Pd3Bi4 [#12]
functional: r2SCAN meta-GGA
unit-cell volume (14 atoms): 331.5 Å³

FeCo4Al3 [#123]
functional: r2SCAN meta-GGA
unit-cell volume (Z = 1): 91.12 Å³

CsMo(SO4)2 [#147]
functional: r2SCAN+U
unit-cell volume: 190.9 Å³
number of formula units Z: 1

YPt2Sn [#194]
functional: r2SCAN meta-GGA
unit-cell volume: 161.4 Å³
number of formula units Z: 2